Simulation summary

Task: estimate the r2SCAN with the gap of HSE06, with independent particles result for LaSiBO5 stillwellite (P3_1, trigonal).
Answer: largest principal refractive index in the long-wavelength limit 1.73 and Wemple–DiDomenico oscillator energy 13.6 eV

Task: estimate the r2SCAN with the gap of HSE06, with independent particles result for NASICON-type NaTi2(AsO4)3.
Answer: largest principal refractive index in the long-wavelength limit 1.83 and Wemple–DiDomenico oscillator energy 8.6 eV